First-principles data

Ti2MoGe in P4/mmm
functional: DFT-r2SCAN
Ti 3d partial density of states at the Fermi level per eV per Ti atom: 0.53
Mo 4d partial density of states at the Fermi level per eV per Mo atom: 0.37
Ge 4s partial density of states at the Fermi level per eV per Ge atom: 0.005
Ge 4p partial density of states at the Fermi level per eV per Ge atom: 0.028

CuGaAl4 in C2/m
functional: DFT-r2SCAN
Cu 3d partial density of states at the Fermi level per eV per Cu atom: 0.10
Ga 4s partial density of states at the Fermi level per eV per Ga atom: 0.13
Ga 4p partial density of states at the Fermi level per eV per Ga atom: 0.24
Al 3p partial density of states at the Fermi level per eV per Al atom: 0.23

Sr4AgIn in P21/m
functional: DFT-r2SCAN
Sr 4d partial density of states at the Fermi level per eV per Sr atom: 0.65
Ag 4d partial density of states at the Fermi level per eV per Ag atom: 0.020
In 5s partial density of states at the Fermi level per eV per In atom: 0.030

CuAlSe2 in R3m
functional: DFT-r2SCAN
Cu 3d partial density of states at the Fermi level per eV per Cu atom: 0.066
Al 3p partial density of states at the Fermi level per eV per Al atom: 0.010
Se 4p partial density of states at the Fermi level per eV per Se atom: 0.037

La3Au3Zn8 in Immm
functional: DFT-r2SCAN
La 5d partial density of states at the Fermi level per eV per La atom: 1.21
La 4f partial density of states at the Fermi level per eV per La atom: 0.11
Au 5d partial density of states at the Fermi level per eV per Au atom: 0.077
Zn 3d partial density of states at the Fermi level per eV per Zn atom: 0.010

Y2Co2Zn15 in R-3m
functional: DFT-r2SCAN
Y 4d partial density of states at the Fermi level per eV per Y atom: 0.77
Co 3d partial density of states at the Fermi level per eV per Co atom: 0.73
Zn 3d partial density of states at the Fermi level per eV per Zn atom: 0.008

KCe2Se3 in P63/mmc
functional: r2SCAN+rVV10
Ce 5d partial density of states at the Fermi level per eV per Ce atom: 0.59
Ce 4f partial density of states at the Fermi level per eV per Ce atom: 0.46
Se 4p partial density of states at the Fermi level per eV per Se atom: 0.043

MgCo4B4 in Cmme
functional: DFT-r2SCAN
Co 3d partial density of states at the Fermi level per eV per Co atom: 0.63
B 2p partial density of states at the Fermi level per eV per B atom: 0.081

Tl2AgHg2Br8 in C2/m
functional: r2SCAN+rVV10
Tl 6s partial density of states at the Fermi level per eV per Tl atom: 0.001
Tl 6p partial density of states at the Fermi level per eV per Tl atom: 0.004
Ag 4d partial density of states at the Fermi level per eV per Ag atom: 0.46
Hg 5d partial density of states at the Fermi level per eV per Hg atom: 0.001
Br 4p partial density of states at the Fermi level per eV per Br atom: 0.16

SrRuP in P4/nmm
functional: r2SCAN+rVV10
Sr 4d partial density of states at the Fermi level per eV per Sr atom: 0.62
Ru 4d partial density of states at the Fermi level per eV per Ru atom: 0.62
P 3p partial density of states at the Fermi level per eV per P atom: 0.20

InCr4S8 in F-43m
functional: DFT-r2SCAN
In 5s partial density of states at the Fermi level per eV per In atom: 0.002
In 5p partial density of states at the Fermi level per eV per In atom: 0.010
Cr 3d partial density of states at the Fermi level per eV per Cr atom: 0.93
S 3p partial density of states at the Fermi level per eV per S atom: 0.73

Ba3Pd2Cu in Pnma
functional: DFT-r2SCAN
Ba 5d partial density of states at the Fermi level per eV per Ba atom: 0.80
Pd 4d partial density of states at the Fermi level per eV per Pd atom: 0.12
Cu 3d partial density of states at the Fermi level per eV per Cu atom: 0.082

TaPd12In3 in P4/mmm
functional: DFT-r2SCAN
Ta 5d partial density of states at the Fermi level per eV per Ta atom: 0.26
Pd 4d partial density of states at the Fermi level per eV per Pd atom: 0.29
In 5s partial density of states at the Fermi level per eV per In atom: 0.12
In 5p partial density of states at the Fermi level per eV per In atom: 0.15

CrCoIr6 in P-6m2
functional: DFT-r2SCAN
Cr 3d partial density of states at the Fermi level per eV per Cr atom: 0.81
Co 3d partial density of states at the Fermi level per eV per Co atom: 1.09
Ir 5d partial density of states at the Fermi level per eV per Ir atom: 0.61

Hf4Ni3Ir in Pmm2
functional: DFT-r2SCAN
Hf 5d partial density of states at the Fermi level per eV per Hf atom: 0.78
Ni 3d partial density of states at the Fermi level per eV per Ni atom: 0.25
Ir 5d partial density of states at the Fermi level per eV per Ir atom: 0.24

CaY4Zn5 in P4/mmm
functional: DFT-r2SCAN
Ca 3d partial density of states at the Fermi level per eV per Ca atom: 0.54
Y 4d partial density of states at the Fermi level per eV per Y atom: 1.34
Zn 3d partial density of states at the Fermi level per eV per Zn atom: 0.018

BaSr2Au9 in R-3m
functional: DFT-r2SCAN
Ba 5d partial density of states at the Fermi level per eV per Ba atom: 0.58
Sr 4d partial density of states at the Fermi level per eV per Sr atom: 0.53
Au 5d partial density of states at the Fermi level per eV per Au atom: 0.12

Sc3Co4P4 in Immm
functional: DFT-r2SCAN
Sc 3d partial density of states at the Fermi level per eV per Sc atom: 0.27
Co 3d partial density of states at the Fermi level per eV per Co atom: 0.63
P 3p partial density of states at the Fermi level per eV per P atom: 0.13

Ba2MgGa4Al3 in P-4m2
functional: DFT-r2SCAN
Ba 5d partial density of states at the Fermi level per eV per Ba atom: 0.28
Ga 4s partial density of states at the Fermi level per eV per Ga atom: 0.054
Ga 4p partial density of states at the Fermi level per eV per Ga atom: 0.41
Al 3p partial density of states at the Fermi level per eV per Al atom: 0.17

CaZn5Al2 in Immm
functional: DFT-r2SCAN
Ca 3d partial density of states at the Fermi level per eV per Ca atom: 0.30
Zn 3d partial density of states at the Fermi level per eV per Zn atom: 0.008
Al 3p partial density of states at the Fermi level per eV per Al atom: 0.37

Ti2FeAl3 in P63/mmc
functional: DFT-r2SCAN
Ti 3d partial density of states at the Fermi level per eV per Ti atom: 1.32
Fe 3d partial density of states at the Fermi level per eV per Fe atom: 0.88
Al 3p partial density of states at the Fermi level per eV per Al atom: 0.13

TiCr3Ga2C2 in P3m1
functional: DFT-r2SCAN
Ti 3d partial density of states at the Fermi level per eV per Ti atom: 0.55
Cr 3d partial density of states at the Fermi level per eV per Cr atom: 0.50
Ga 4s partial density of states at the Fermi level per eV per Ga atom: 0.020
Ga 4p partial density of states at the Fermi level per eV per Ga atom: 0.16
C 2p partial density of states at the Fermi level per eV per C atom: 0.059

Sr2Pt2Sn in C2/c
functional: DFT-r2SCAN
Sr 4d partial density of states at the Fermi level per eV per Sr atom: 0.40
Pt 5d partial density of states at the Fermi level per eV per Pt atom: 0.31
Sn 5s partial density of states at the Fermi level per eV per Sn atom: 0.032
Sn 5p partial density of states at the Fermi level per eV per Sn atom: 0.73

SnTe2 in Pbca
functional: r2SCAN+rVV10
Sn 5s partial density of states at the Fermi level per eV per Sn atom: 0.019
Sn 5p partial density of states at the Fermi level per eV per Sn atom: 0.093
Te 5s partial density of states at the Fermi level per eV per Te atom: 0.017
Te 5p partial density of states at the Fermi level per eV per Te atom: 0.16

Ni7PtSi8 in P-1
functional: DFT-r2SCAN
Ni 3d partial density of states at the Fermi level per eV per Ni atom: 0.28
Pt 5d partial density of states at the Fermi level per eV per Pt atom: 0.14
Si 3p partial density of states at the Fermi level per eV per Si atom: 0.19

Sc3Ru in Pnma
functional: DFT-r2SCAN
Sc 3d partial density of states at the Fermi level per eV per Sc atom: 0.66
Ru 4d partial density of states at the Fermi level per eV per Ru atom: 0.19

HfTi6Sn4 in R-3m
functional: DFT-r2SCAN
Hf 5d partial density of states at the Fermi level per eV per Hf atom: 0.53
Ti 3d partial density of states at the Fermi level per eV per Ti atom: 0.84
Sn 5s partial density of states at the Fermi level per eV per Sn atom: 0.010
Sn 5p partial density of states at the Fermi level per eV per Sn atom: 0.15

MnNbSe4 in P2/m
functional: r2SCAN+rVV10
Mn 3d partial density of states at the Fermi level per eV per Mn atom: 0.29
Nb 4d partial density of states at the Fermi level per eV per Nb atom: 0.74
Se 4p partial density of states at the Fermi level per eV per Se atom: 0.25

Ca2Pd8As in Amm2
functional: DFT-r2SCAN
Ca 3d partial density of states at the Fermi level per eV per Ca atom: 0.13
Pd 4d partial density of states at the Fermi level per eV per Pd atom: 0.47
As 4s partial density of states at the Fermi level per eV per As atom: 0.034
As 4p partial density of states at the Fermi level per eV per As atom: 0.40

Hf5Co2 in C2/c
functional: DFT-r2SCAN
Hf 5d partial density of states at the Fermi level per eV per Hf atom: 0.67
Co 3d partial density of states at the Fermi level per eV per Co atom: 0.48

Ba3Sr4Ag4 in Immm
functional: DFT-r2SCAN
Ba 5d partial density of states at the Fermi level per eV per Ba atom: 1.04
Sr 4d partial density of states at the Fermi level per eV per Sr atom: 0.70
Ag 4d partial density of states at the Fermi level per eV per Ag atom: 0.024

Sr4InBi in Pmmn
functional: DFT-r2SCAN
Sr 4d partial density of states at the Fermi level per eV per Sr atom: 0.10
In 5s partial density of states at the Fermi level per eV per In atom: 0.004
In 5p partial density of states at the Fermi level per eV per In atom: 0.13
Bi 6s partial density of states at the Fermi level per eV per Bi atom: 0.004
Bi 6p partial density of states at the Fermi level per eV per Bi atom: 0.033